First-principles data

Calculations on URuB₄ (space group Cmmm, orthorhombic) with r²SCAN yield a volume of the unit cell (24 atoms) of 240.1 Å³ and a volume per atom of 10.00 Å³.
Calculations on NiRhBe2 (space group Fm-3m) with PBEsol yield a volume of the unit cell of 152.5 Å³ and a number of atoms in the cell of 16.
With r2SCAN+rVV10, we obtain for CuZn₂AlTe₄ (space group I-4, tetragonal) a volume of the unit cell of 441.9 Å³, a number of formula units Z of 2 and a volume per atom of 27.62 Å³.
Calculations on InBiSe₂ (space group C2/c, monoclinic) with r²SCAN yield a volume of the unit cell of 457.0 Å³ and a number of atoms in the cell of 16.
Calculations on MgPbSe₂ (space group R-3m, rhombohedral) with LDA yield a volume of the unit cell (hexagonal axes, Z = 3) of 289.5 Å³.
Calculations on Ag₃Ga (space group Pm-3m, cubic) with PBEsol yield a volume of the unit cell (Z = 1) of 65.50 Å³.
Calculations on InAlSb₂ (space group P-4m2, tetragonal) with r2SCANh yield a volume of the unit cell of 127.4 Å³, a number of atoms in the cell of 4 and a volume per atom of 31.86 Å³.
With HSE06, we obtain for cubic Rb₂GeF₆ a volume of the unit cell (36 atoms) of 653.0 Å³.
Calculations on Na2P (space group C2/m) with r²SCAN yield a volume of the unit cell of 265.4 Å³ and a number of formula units Z of 4.
Calculations on ZrNb₃C₄ (space group Pm-3m, cubic) with r²SCAN yield a volume of the unit cell of 93.20 Å³ and a number of formula units Z of 1.
With PBEsol, we obtain for Ta₄TiFe (space group C2/m, monoclinic) a volume of the unit cell (Z = 2) of 192.5 Å³ and a volume per atom of 16.05 Å³.
With r²SCAN, we obtain for Nb₁₁Mo (space group Cmmm, orthorhombic) a volume of the unit cell of 426.8 Å³ and a number of formula units Z of 2.
Calculations on B2 ScAl (space group Pm-3m) with optB86b-vdW yield a volume of the unit cell (2 atoms) of 37.92 Å³ and a volume per atom of 18.96 Å³.
Calculations on Hf₅Zn (space group P4/mmm, tetragonal) with HSE06 yield a volume of the unit cell of 128.7 Å³ and a number of atoms in the cell of 6.
Calculations on Zn₄S₂SeTe (space group Cm, monoclinic) with r²SCAN yield a volume of the unit cell of 359.8 Å³ and a number of formula units Z of 2.
With PBE+U, we obtain for Pb₂SnTiO₆ (space group P4mm, tetragonal) a volume of the unit cell of 140.1 Å³, a number of formula units Z of 1 and a volume per atom of 14.01 Å³.
With r²SCAN, we obtain for HfZrMoZn (space group P4mm, tetragonal) a volume of the unit cell of 73.64 Å³ and a number of atoms in the cell of 4.
Calculations on Pb5Se4Te (space group R3m) with PET-MAD-S 1.6 (machine-learned potential) yield a volume of the unit cell (hexagonal axes, 30 atoms) of 1211 Å³.
Calculations on FeCoRuAl (space group F-43m, cubic) with r²SCAN yield a volume of the unit cell of 198.2 Å³ and a number of atoms in the cell of 16.
With PBEsol, we obtain for CsKPdSi₂ (space group P-6m2, hexagonal) a volume of the unit cell of 198.3 Å³ and a number of formula units Z of 1.
With rev-vdW-DF2, we obtain for GeSe₂ (space group P-3m1, trigonal) a volume of the unit cell of 68.86 Å³ and a number of formula units Z of 1.
With PBE, we obtain for Al₈C₃Ge₃ (space group Cm, monoclinic) a volume of the unit cell (Z = 2) of 458.6 Å³.
Calculations on AgGa6Br6Cl5 (space group P1) with r2SCAN+rVV10 yield a volume of the unit cell of 500.6 Å³ and a number of atoms in the cell of 18.
Calculations on CuCN₂ (space group R-3m, rhombohedral) with MACE-MPA-0 (machine-learned potential) yield a volume of the unit cell (hexagonal axes) of 122.0 Å³ and a number of atoms in the cell of 12.
With rigid-ion Morse (force field), we obtain for CoCrFeO₄ (space group Imma, orthorhombic) (remark: not the ground state) a volume of the unit cell (Z = 4) of 291.8 Å³ and a volume per atom of 10.42 Å³.
With PBEsol, we obtain for NaYSn₂O₆ (space group P4/mmm, tetragonal) a volume of the unit cell of 128.6 Å³, a number of formula units Z of 1 and a volume per atom of 12.86 Å³.
With r²SCAN, we obtain for Co₃Ni₃Cu (space group P6₃/m, hexagonal) a volume of the unit cell (14 atoms) of 150.6 Å³.
Calculations on Y₂Pd₅SiGe (space group P4mm, tetragonal) with MACE-MPA-0 (machine-learned potential) yield a volume of the unit cell of 159.7 Å³, a number of atoms in the cell of 9 and a volume per atom of 17.75 Å³.
With PBE, we obtain for HfZr2GeO8 (space group Cm) a volume of the unit cell (24 atoms) of 325.8 Å³ and a volume per atom of 13.57 Å³.
With SOGGA, we obtain for PbRe₂O₆ (space group P-31m, trigonal) (remark: doubtful) a volume of the unit cell of 125.5 Å³ and a number of formula units Z of 1.
With r²SCAN, we obtain for hexagonal YSi₂ a volume of the unit cell of 57.30 Å³ and a number of atoms in the cell of 3.
With r2SCAN+rVV10, we obtain for NbRu₃ (space group P6₃/mmc, hexagonal) a volume of the unit cell of 115.3 Å³, a number of atoms in the cell of 8 and a volume per atom of 14.41 Å³.